| formula | symmetry | system | theory | result |
|---|---|---|---|---|
| Y4C3 | I-43d | - | AMSET without the carriers' screening of phonons (r2SCAN's bands fitted to HSE06's, with spin-orbit coupling) | fraction of electron scattering due to polar phonons in the pure crystal at 600 K 91 %; AMSET n-type PF_best/PF_worst at 600 K and the optimal doping for the best axis 1.0; maximum n-type power factor along the best axis at 600 K (AMSET) 9.1 μW/(cm K²); AMSET n-type conductivity at 600 K for n = 10¹⁹ cm⁻³ 43 S/cm; electron mobility at n = 10¹⁹ cm⁻³ and 600 K (AMSET) 27 cm² V⁻¹ s⁻¹ |
| KNa3InGa3BiSb15 | Pm | temperature: 600, bands: hse06, carriers: electrons, doping: 19 | AMSET without the carriers' screening of phonons (r2SCAN's bands fitted to HSE06's, with spin-orbit coupling) | fraction of electron scattering due to polar phonons in the pure crystal at 600 K 78 %; AMSET n-type conductivity at 600 K for n = 10¹⁹ cm⁻³ 89 S/cm; n-type Seebeck coefficient S (10¹⁹ cm⁻³, 600 K, AMSET) -382 μV K⁻¹ |